Calculated properties

SevenNet-0 (machine-learned potential) run on CoPtNi3Al3 (space group Pm) finished: unit cell volume (Z = 1) = 97.61 Å³, volume per atom = 12.20 Å³
DFT (r2SCAN) run on WV2N (space group C2/m) finished: volume of the unit cell = 94.18 Å³, number of formula units Z = 2
PET-OMat-S (machine-learned potential) run on VZr3N4 (space group Cmmm) finished: volume of the conventional unit cell (16 atoms) = 182.8 Å³
DFT-LDA run on MnCo7 (space group Fm-3m) (remark: doubtful) finished: cell volume (Z = 4) = 312.1 Å³
DFT (r2SCAN) run on ordered CaGaAlSe3.5S0.5 (space group Pm) finished: cell volume V (14 atoms) = 362.1 Å³
PET-OMat-S (machine-learned potential) run on Fe3RuGa2 (space group P1) finished: cell volume V = 155.9 Å³, number of formula units Z = 2, volume per atom = 12.99 Å³
DFT (r2SCAN) run on brannerite-type CuV2O6 (space group C2/m) finished: cell volume = 198.2 Å³, number of formula units Z = 2
PET-OMAD-S (machine-learned potential) run on TaMoN (space group P3m1) finished: volume of the conventional unit cell = 37.64 Å³, number of formula units Z = 1
DFT (r2SCAN) run on LaY2Mg2 (space group I4/mmm) finished: cell volume V (10 atoms) = 305.6 Å³
PET-OMAD-S (machine-learned potential) run on SrZnInAl2 (space group Imm2) finished: volume of the unit cell = 220.7 Å³, number of formula units Z = 2
DFT (r2SCAN) run on PbLu15Ti16O56 (space group Cm) finished: unit cell volume (352 atoms) = 4073 Å³
DFT (PBEsol) run on Cd2SeTe (space group Cm) finished: cell volume = 496.9 Å³, number of formula units Z = 4, volume per atom = 31.05 Å³
DFT (r2SCAN) run on Ba3SrAg (space group P2_1/m) finished: unit cell volume = 539.9 Å³, number of formula units Z = 2, volume per atom = 53.99 Å³
MACE-MPA-0 (machine-learned potential) run on Mn4Fe8CoNi (space group C2) finished: cell volume V (28 atoms) = 309.8 Å³
DFT (PBEsol) run on Ti3Bi (space group I4/mmm) finished: volume of the conventional unit cell = 145.6 Å³, number of atoms in the cell = 8, volume per atom = 18.20 Å³
DFT (r2SCAN) run on AuCu3-type PrSn3 finished: cell volume V = 109.2 Å³, number of atoms in the cell = 4
DFT (PBEsol) run on FeAuSb4 (space group P2_1/c) finished: unit-cell volume (Z = 2) = 263.7 Å³
r²SCAN+U run on FeGaO2F2 (space group I4_1md) finished: unit-cell volume (Z = 4) = 259.4 Å³, volume per atom = 10.81 Å³
DFT (PBEsol) run on TaNbMoP3 (space group R3) finished: unit cell volume (hexagonal axes) = 270.9 Å³, number of formula units Z = 3
AM05 run on In2GaAlO6 (space group R3) finished: unit-cell volume (hexagonal axes) = 331.6 Å³, number of formula units Z = 3
DFT (r2SCAN) run on Hg4FeSe5 (space group I-4) finished: unit cell volume (Z = 2) = 560.0 Å³
MACE-MPA-0 (machine-learned potential) run on YHF (space group F-43m) finished: unit cell volume (12 atoms) = 164.4 Å³
DFT (r2SCAN) run on Hg2Be2S3Te (space group P4mm) finished: volume of the unit cell = 164.8 Å³, number of formula units Z = 1, volume per atom = 20.60 Å³
DFT (r2SCAN) run on ScMnTiSi2 (space group C2/m) finished: unit cell volume = 305.1 Å³, number of atoms in the cell = 20, volume per atom = 15.26 Å³
r²SCAN+rVV10 run on K2LiRhCl6 (space group P-3m1) finished: unit cell volume = 236.2 Å³, number of atoms in the cell = 10
DFT (PBEsol) run on Mn3Ir3Co3PbSi2 (space group Imm2) finished: unit cell volume (24 atoms) = 309.2 Å³
HSE12 run on Ta8V8Fe5Co3 (space group P422) finished: unit-cell volume = 334.2 Å³, number of atoms in the cell = 24
PET-OMAD-S (machine-learned potential) run on TiP-type HfAs (space group P6_3/mmc) finished: cell volume = 154.5 Å³, number of formula units Z = 4
r²SCANh run on PaTa8V7O40 (space group Cm) finished: conventional cell volume (Z = 2) = 1818 Å³
r²SCAN+SOC run on HfSb (space group P2_13) finished: unit cell volume = 176.3 Å³, number of atoms in the cell = 8
r²SCAN+rVV10 run on Sc2GeSe5 (space group P21/c) finished: unit cell volume = 807.0 Å³, number of atoms in the cell = 32, volume per atom = 25.22 Å³
DFT-LDA run on Cu2In4SbAsTe4 (space group C222) finished: cell volume V = 712.9 Å³, number of atoms in the cell = 24, volume per atom = 29.70 Å³